DFT results

formula  space group  functional  result
NaYb(BH4)4  C2/c  r2SCAN meta-GGA  electron DOS mass mde 22 m_0; CB effective density of states at 300 K 2.7e+21 cm^-3; energy of the next same-spin conduction band above the lowest conduction band 0.00 eV; mh* 16 m_0; hole density-of-states effective mass 8.5 m_0; valence band effective density of states Nv at 300 K 6.3e+20 cm^-3
monoclinic RbUO3F  P21/m  r2SCAN meta-GGA  electron DOS mass mde 33 m_0; CB effective density of states at 300 K 4.8e+21 cm^-3; energy of the next conduction band above the lowest one 0.00 eV; mh* 7.5 m_0; hole density-of-states effective mass 8.5 m_0; valence band effective density of states Nv at 300 K 6.3e+20 cm^-3
monoclinic C15H23NO  C2  r2SCAN+rVV10  electron DOS mass mde 7.2 m_0; CB effective density of states at 300 K 4.9e+20 cm^-3; energy of the next conduction band above the lowest one 0.02 eV; mh* 9.0 m_0; hole density-of-states effective mass 7.4 m_0; valence band effective density of states Nv at 300 K 5e+20 cm^-3
monoclinic C10H18O7  P21  r2SCAN+rVV10  electron DOS mass mde 5.7 m_0; CB effective density of states at 300 K 3.4e+20 cm^-3; energy of the next conduction band above the lowest one 0.03 eV; mh* 30 m_0; hole density-of-states effective mass 17 m_0; valence band effective density of states Nv at 300 K 1.8e+21 cm^-3
Ca10(AsO4)6S  P-3  r2SCAN meta-GGA  electron DOS mass mde 0.47 m_0; CB effective density of states at 300 K 8.1e+18 cm^-3; energy of the next conduction band above the lowest one 1.33 eV; mh* 23 m_0; hole density-of-states effective mass 18 m_0; valence band effective density of states Nv at 300 K 2e+21 cm^-3
orthorhombic BaCdF4  Cmc21  r2SCAN meta-GGA  electron DOS mass mde 0.60 m_0; CB effective density of states at 300 K 1.2e+19 cm^-3; energy of the next conduction band above the lowest one 2.11 eV; mh* 2.1 m_0; hole density-of-states effective mass 9.2 m_0; valence band effective density of states Nv at 300 K 7e+20 cm^-3
tetragonal AcOBr (actinium oxybromide)  P4/nmm  r2SCAN meta-GGA  electron DOS mass mde 0.53 m_0; CB effective density of states at 300 K 9.6e+18 cm^-3; energy of the next conduction band above the lowest one 0.58 eV; mh* 1.5 m_0; hole density-of-states effective mass 2.9 m_0; valence band effective density of states Nv at 300 K 1.2e+20 cm^-3
Cr2(PO4)I  P21/c  r2SCAN+U  electron DOS mass mde 9.2 m_0; CB effective density of states at 300 K 7e+20 cm^-3; energy of the next same-spin conduction band above the lowest conduction band 0.00 eV; mh* 19 m_0; hole density-of-states effective mass 11 m_0; valence band effective density of states Nv at 300 K 9.2e+20 cm^-3
Ra2US6  P42/nmc  r2SCAN+rVV10  electron DOS mass mde 5.4 m_0; CB effective density of states at 300 K 3.2e+20 cm^-3; energy of the next same-spin conduction band above the lowest conduction band 0.00 eV; energy distance to the bottom of the conduction band of opposite spin 0.26 eV; mh* 3.1 m_0; hole density-of-states effective mass 3.3 m_0
tetragonal Cs3Pd2Cl7  I4/mmm  r2SCAN+rVV10  electron DOS mass mde 2.4 m_0; CB effective density of states at 300 K 9.2e+19 cm^-3; energy of the next same-spin conduction band above the lowest conduction band 0.13 eV; mh* 0.49 m_0; hole density-of-states effective mass 3.4 m_0; valence band effective density of states Nv at 300 K 1.5e+20 cm^-3
orthorhombic Y3BSe6  Cmc21  r2SCAN+rVV10  electron DOS mass mde 1.6 m_0; CB effective density of states at 300 K 4.9e+19 cm^-3; energy of the next conduction band above the lowest one 0.05 eV; mh* 0.88 m_0; hole density-of-states effective mass 2.1 m_0; valence band effective density of states Nv at 300 K 7.7e+19 cm^-3
K2NaVF6  R-3m  r2SCAN+U  electron DOS mass mde 10 m_0; CB effective density of states at 300 K 8.2e+20 cm^-3; energy of the next same-spin conduction band above the lowest conduction band 2.15 eV; energy distance to the bottom of the conduction band of opposite spin 1.24 eV; mh* 23 m_0; hole density-of-states effective mass 15 m_0